* TiHfC2 (I41/amd): PET-OMAD-S (machine-learned potential) elastic tensor component C44 130.9 GPa, ν (Hill average) 0.242, longitudinal wave velocity of the polycrystalline aggregate 7.051 km/s, polycrystalline transverse sound velocity 4.115 km/s, elastic-constant Debye temperature TD 608.3 K
* CuPdCr4S8 (F-43m): r2SCAN linear response, Monte Carlo linear-response Curie temperature TC 419 K